Simulation summary

crystal  symmetry  functional  remark  result
VCrFe  P4/nmm  TM  doubtful  cell volume V (6 atoms) 70.27 Å³
ScY2AlN4  P4mm, no. 99  PBE  -  conventional cell volume 102.1 Å³; number of formula units Z 1
BiSb3S6  Pm, no. 6  rVV10  -  volume of the conventional unit cell 259.6 Å³; number of formula units Z 1; volume per atom 25.96 Å³
ruthenium monosilicide  F-43m, no. 216  PET-OMat-S (machine-learned potential)  -  unit cell volume 150.5 Å³; number of atoms in the cell 8; volume per atom 18.82 Å³
La2ZnO4  Cmce, no. 64  r2SCAN+rVV10  -  unit cell volume (Z = 4) 388.4 Å³
Be2YN2Cl  P-6m2  PET-OMat-S (machine-learned potential)  -  volume of the unit cell (Z = 1) 71.36 Å³; volume per atom 11.89 Å³
TaSiGe2  R3m  PBE  -  volume of the conventional unit cell (hexagonal axes) 280.5 Å³; number of formula units Z 3
SnSiGe2  R3m  GFN1-xTB (tight binding)  -  volume of the unit cell (hexagonal axes, 12 atoms) 304.0 Å³
InGa3S4  P3m1, no. 156  LDA  -  unit-cell volume 172.5 Å³; number of atoms in the cell 8
SrMnGeO5  P212121, no. 19  r2SCAN+U  -  conventional cell volume (32 atoms) 366.4 Å³; volume per atom 11.45 Å³
CoAl2  Cmmm  LDA  -  cell volume V 146.8 Å³; number of formula units Z 4
Cu2InAlTe4  I-42m  PET-OMAD-S (machine-learned potential)  -  unit cell volume 453.2 Å³; number of formula units Z 2